When electrons as charge carriers in Lu₂ZrO₅ (space group Cmcm) is calculated with HSE06 + spin-orbit coupling, the (PF/τ)_max (300 K) is 3.1 ×10¹⁰ W/(m K² s), the (PF/τ)_max (600 K) is 11 ×10¹⁰ W/(m K² s) and the (PF/τ)_max (900 K) is 22 ×10¹⁰ W/(m K² s).
We ran r²SCAN + spin-orbit coupling on electrons as charge carriers in Sr₂Mg₂As₃ (space group C2/m) (remark: The undoped crystal's own electrons and holes change the coefficient by 10 μV/K or more up to 10¹⁸ per cm³ at 600 K and up to 10¹⁹ at 900 K, and the second set's often at heavier doping and lower temperature too. Those values hang on the gap, and on giving electrons and holes the same relaxation time. r2SCAN usually makes a gap too narrow. HSE06 gives these bands a gap of 1.00 eV) and found that its (PF/τ)_max (300 K) is 7.8 ×10¹⁰ W/(m K² s), its (PF/τ)_max (600 K) is 12 ×10¹⁰ W/(m K² s) and its (PF/τ)_max (900 K) is 14 ×10¹⁰ W/(m K² s).
We ran r²SCAN + spin-orbit coupling on electrons as charge carriers in Ba(OH)Cl (space group Pnma) and found that its (PF/τ)_max (300 K) is 5.0 ×10¹⁰ W/(m K² s), its (PF/τ)_max (600 K) is 16 ×10¹⁰ W/(m K² s) and its (PF/τ)_max (900 K) is 31 ×10¹⁰ W/(m K² s).
We ran r²SCAN + spin-orbit coupling on free holes in black As (remark: The undoped crystal's own electrons and holes change the coefficient by 10 μV/K or more up to 10¹⁹ per cm³ at 300 K, up to 10¹⁹ at 600 K and up to 10²⁰ at 900 K, and the second set's often at heavier doping and lower temperature too. Those values, of which some even have their sign reversed, hang on the gap, and on giving electrons and holes the same relaxation time. r2SCAN usually makes a gap too narrow. HSE06 gives these bands a gap of 0.28 eV) and found that its (PF/τ)_max (300 K) is 12 ×10¹⁰ W/(m K² s), its (PF/τ)_max (600 K) is 34 ×10¹⁰ W/(m K² s) and its (PF/τ)_max (900 K) is 57 ×10¹⁰ W/(m K² s).
We ran r²SCAN + spin-orbit coupling on electrons as charge carriers in Ba₃ZnPtO₆ (space group R3̄c) (remark: The electrons are so heavy that they may hop rather than move in bands, which the calculation assumes) and found that its (PF/τ)_max (300 K) is 9.7 ×10¹⁰ W/(m K² s), its (PF/τ)_max (600 K) is 12 ×10¹⁰ W/(m K² s) and its (PF/τ)_max (900 K) is 10 ×10¹⁰ W/(m K² s).
We ran r²SCAN + spin-orbit coupling on electrons as charge carriers in SbAsS₃ (space group Pnma) and found that its (PF/τ)_max (300 K) is 13 ×10¹⁰ W/(m K² s), its (PF/τ)_max (600 K) is 38 ×10¹⁰ W/(m K² s) and its (PF/τ)_max (900 K) is 57 ×10¹⁰ W/(m K² s).
We ran HSE06 + spin-orbit coupling on electrons as charge carriers in La₂O₂(CO₃) (space group Ama2) and found that its (PF/τ)_max (300 K) is 10 ×10¹⁰ W/(m K² s), its (PF/τ)_max (600 K) is 23 ×10¹⁰ W/(m K² s) and its (PF/τ)_max (900 K) is 32 ×10¹⁰ W/(m K² s).
We ran r²SCAN + spin-orbit coupling on electrons in DyAl3(BO3)4 (space group R32) and found that its (PF/τ)_max (300 K) is 13 ×10¹⁰ W/(m K² s), its (PF/τ)_max (600 K) is 17 ×10¹⁰ W/(m K² s) and its (PF/τ)_max (900 K) is 16 ×10¹⁰ W/(m K² s).
We ran HSE06 on holes in Bi2(SeO3)3 (space group P21/c) (remark: The holes are so heavy that they may hop rather than move in bands, which the calculation assumes) and found that its (PF/τ)_max (300 K) is 4.1 ×10¹⁰ W/(m K² s) and its (PF/τ)_max (600 K) is 4.5 ×10¹⁰ W/(m K² s).
When electrons as charge carriers in BaYCuSeS₂ (space group Cmcm) is calculated with r²SCAN + spin-orbit coupling, the (PF/τ)_max (300 K) is 4.2 ×10¹⁰ W/(m K² s), the (PF/τ)_max (600 K) is 11 ×10¹⁰ W/(m K² s) and the (PF/τ)_max (900 K) is 20 ×10¹⁰ W/(m K² s).
We ran HSE06 + spin-orbit coupling on electrons as charge carriers in Ag₂Hf(BO₃)₂ (space group C2/m) and found that its (PF/τ)_max (300 K) is 2.8 ×10¹⁰ W/(m K² s), its (PF/τ)_max (600 K) is 7.8 ×10¹⁰ W/(m K² s) and its (PF/τ)_max (900 K) is 14 ×10¹⁰ W/(m K² s).
When holes in Mg6HfS8 (space group Fm-3m) is calculated with HSE06 + spin-orbit coupling, the (PF/τ)_max (300 K) is 13 ×10¹⁰ W/(m K² s), the (PF/τ)_max (600 K) is 37 ×10¹⁰ W/(m K² s) and the (PF/τ)_max (900 K) is 56 ×10¹⁰ W/(m K² s).
When electrons as charge carriers in SrBiO₃ (space group C2/m) is calculated with HSE06 + spin-orbit coupling, the maximum S²σ/τ at 300 K for abs(S) ≥ 100 μV/K is 2.9 ×10¹⁰ W/(m K² s), the maximum S²σ/τ at 600 K for abs(S) ≥ 100 μV/K is 13 ×10¹⁰ W/(m K² s) and the maximum S²σ/τ at 900 K for abs(S) ≥ 100 μV/K is 33 ×10¹⁰ W/(m K² s).
We ran r²SCAN + spin-orbit coupling on electrons as charge carriers in SrWON₂ (space group P1) (remark: The undoped crystal's own electrons and holes change the coefficient by 10 μV/K or more up to 10¹⁹ per cm³ at 900 K, and the second set's often at heavier doping and lower temperature too. Those values hang on the gap, and on giving electrons and holes the same relaxation time. r2SCAN usually makes a gap too narrow. HSE06 gives these bands a gap of 1.41 eV) and found that its (PF/τ)_max (300 K) is 11 ×10¹⁰ W/(m K² s), its (PF/τ)_max (600 K) is 24 ×10¹⁰ W/(m K² s) and its (PF/τ)_max (900 K) is 33 ×10¹⁰ W/(m K² s).
We ran r²SCAN + spin-orbit coupling on electrons in Na4MgSi2Se6 (space group C2) and found that its (PF/τ)_max (300 K) is 14 ×10¹⁰ W/(m K² s), its (PF/τ)_max (600 K) is 31 ×10¹⁰ W/(m K² s) and its (PF/τ)_max (900 K) is 40 ×10¹⁰ W/(m K² s).
We ran HSE06 + spin-orbit coupling on free holes in CuH₁₀C₁₀P₂O₂I (space group C2) and found that its (PF/τ)_max (300 K) is 12 ×10¹⁰ W/(m K² s), its (PF/τ)_max (600 K) is 15 ×10¹⁰ W/(m K² s) and its (PF/τ)_max (900 K) is 17 ×10¹⁰ W/(m K² s).
When holes in Bi2In2Se5 (space group P-3m1) is calculated with HSE06 + spin-orbit coupling, the (PF/τ)_max (300 K) is 2.6 ×10¹⁰ W/(m K² s), the (PF/τ)_max (600 K) is 5.3 ×10¹⁰ W/(m K² s) and the (PF/τ)_max (900 K) is 5.4 ×10¹⁰ W/(m K² s).
We ran r²SCAN + spin-orbit coupling on electrons in Ca2ScTaO6 (space group P21/c) and found that its (PF/τ)_max (300 K) is 17 ×10¹⁰ W/(m K² s), its (PF/τ)_max (600 K) is 45 ×10¹⁰ W/(m K² s) and its (PF/τ)_max (900 K) is 70 ×10¹⁰ W/(m K² s).
We ran HSE06 + spin-orbit coupling on electrons in SrMgSi (space group Pnma) and found that its (PF/τ)_max (300 K) is 11 ×10¹⁰ W/(m K² s), its (PF/τ)_max (600 K) is 37 ×10¹⁰ W/(m K² s) and its (PF/τ)_max (900 K) is 65 ×10¹⁰ W/(m K² s).
When free holes in Zn₂SnSiAs₄ (space group I4̄) is calculated with r²SCAN + spin-orbit coupling (remark: The undoped crystal's own electrons and holes change the coefficient by 10 μV/K or more up to 10¹⁸ per cm³ at 900 K, and the second set's often at heavier doping and lower temperature too. Those values hang on the gap, and on giving electrons and holes the same relaxation time. r2SCAN usually makes a gap too narrow. HSE06 gives these bands a gap of 1.31 eV), the maximum S²σ/τ at 300 K for abs(S) ≥ 100 μV/K is 8.1 ×10¹⁰ W/(m K² s) and the maximum S²σ/τ at 600 K for abs(S) ≥ 100 μV/K is 35 ×10¹⁰ W/(m K² s).
When electrons in Ag2BeSiSe4 (space group I-4) is calculated with HSE06 + spin-orbit coupling, the maximum S²σ/τ at 600 K for abs(S) ≥ 100 μV/K is 4.6 ×10¹⁰ W/(m K² s) and the maximum S²σ/τ at 900 K for abs(S) ≥ 100 μV/K is 10 ×10¹⁰ W/(m K² s).
When electrons as charge carriers in C₁₆H₁₄K₂N₆O₅ (space group C2) is calculated with HSE06 + spin-orbit coupling, the (PF/τ)_max (300 K) is 2.9 ×10¹⁰ W/(m K² s), the (PF/τ)_max (600 K) is 3.9 ×10¹⁰ W/(m K² s) and the (PF/τ)_max (900 K) is 3.9 ×10¹⁰ W/(m K² s).
When electrons as charge carriers in Ba₃Lu₄O₉ (space group R32) is calculated with HSE06 + spin-orbit coupling, the maximum S²σ/τ at 300 K for abs(S) ≥ 100 μV/K is 9.9 ×10¹⁰ W/(m K² s).
When free holes in double perovskite La₂MgGeO₆ is calculated with HSE06 + spin-orbit coupling, the (PF/τ)_max (300 K) is 51 ×10¹⁰ W/(m K² s), the (PF/τ)_max (600 K) is 67 ×10¹⁰ W/(m K² s) and the (PF/τ)_max (900 K) is 71 ×10¹⁰ W/(m K² s).
We ran r²SCAN + spin-orbit coupling on holes in Mg4TeSe2S (space group P-4m2) and found that its (PF/τ)_max (300 K) is 29 ×10¹⁰ W/(m K² s), its (PF/τ)_max (600 K) is 49 ×10¹⁰ W/(m K² s) and its (PF/τ)_max (900 K) is 59 ×10¹⁰ W/(m K² s).
When electrons as charge carriers in CuAu-ordered CuAlS₂ is calculated with r²SCAN + spin-orbit coupling, the (PF/τ)_max (300 K) is 7.5 ×10¹⁰ W/(m K² s), the (PF/τ)_max (600 K) is 31 ×10¹⁰ W/(m K² s) and the (PF/τ)_max (900 K) is 70 ×10¹⁰ W/(m K² s).
When electrons as charge carriers in Tl₂TiO₃ (space group Pnma) is calculated with r²SCAN + spin-orbit coupling, the (PF/τ)_max (300 K) is 5.8 ×10¹⁰ W/(m K² s), the (PF/τ)_max (600 K) is 18 ×10¹⁰ W/(m K² s) and the (PF/τ)_max (900 K) is 32 ×10¹⁰ W/(m K² s).
We ran r²SCAN + spin-orbit coupling on electrons as charge carriers in La₅GaTe₈ (space group I4̄) (remark: The undoped crystal's own electrons and holes change the coefficient by 10 μV/K or more up to 10¹⁸ per cm³ at 900 K, and the second set's often at heavier doping and lower temperature too. Those values hang on the gap, and on giving electrons and holes the same relaxation time. r2SCAN usually makes a gap too narrow. HSE06 gives these bands a gap of 1.38 eV) and found that its maximum S²σ/τ at 300 K for abs(S) ≥ 100 μV/K is 2.9 ×10¹⁰ W/(m K² s).
We ran r²SCAN + spin-orbit coupling on electrons in LiSr3SbO6 (space group R-3c) and found that its (PF/τ)_max (300 K) is 2.7 ×10¹⁰ W/(m K² s), its (PF/τ)_max (600 K) is 7.3 ×10¹⁰ W/(m K² s) and its (PF/τ)_max (900 K) is 13 ×10¹⁰ W/(m K² s).
We ran r²SCAN + spin-orbit coupling on free holes in TlIO₃ (space group R3m) and found that its (PF/τ)_max (300 K) is 5.7 ×10¹⁰ W/(m K² s), its (PF/τ)_max (600 K) is 24 ×10¹⁰ W/(m K² s) and its (PF/τ)_max (900 K) is 39 ×10¹⁰ W/(m K² s).
When free holes in AsOF (space group Cc) is calculated with HSE06 + spin-orbit coupling, the (PF/τ)_max (300 K) is 13 ×10¹⁰ W/(m K² s), the (PF/τ)_max (600 K) is 25 ×10¹⁰ W/(m K² s) and the (PF/τ)_max (900 K) is 37 ×10¹⁰ W/(m K² s).
When free holes in BaIn₂(P₂O₇)₂ (space group C2/c) is calculated with HSE06 + spin-orbit coupling (remark: The holes are so heavy that they may hop rather than move in bands, which the calculation assumes), the (PF/τ)_max (300 K) is 6.7 ×10¹⁰ W/(m K² s), the (PF/τ)_max (600 K) is 6.7 ×10¹⁰ W/(m K² s) and the (PF/τ)_max (900 K) is 6.2 ×10¹⁰ W/(m K² s).